crystal, space group, theory, result
Sr₂TiRuO₆, "P4/mmm, tetragonal", vdW-DF-cx, cell volume 119.1 Å³; number of formula units Z 1
LiMnCrF₆, "P3̄1c, trigonal", r²SCAN+U, volume of the conventional unit cell (Z = 2) 201.1 Å³
Ni₄AlGe₃, "Im3̄m, cubic", optB86b-vdW, unit cell volume 200.4 Å³; number of formula units Z 2
CdHgAsCl, "R3m, rhombohedral", DFT (PBE), "cell volume V (hexagonal axes, 12 atoms) 380.4 Å³"
VSn, "P6/mmm, hexagonal", DFT (PBEsol), volume of the conventional unit cell 115.6 Å³; number of atoms in the cell 6; volume per atom 19.26 Å³
gamma-TiAl, -, hybrid DFT (HSE06), volume of the conventional unit cell (Z = 1) 32.06 Å³; volume per atom 16.03 Å³
SnSb₂Se₂Te₂, "R3̄m, rhombohedral", DFT (r2SCAN), unit cell volume (hexagonal axes) 601.0 Å³; number of atoms in the cell 21; volume per atom 28.62 Å³
Mg₂YZn₄, "I4/mmm, tetragonal", vdW-DF3-opt2, cell volume (14 atoms) 251.6 Å³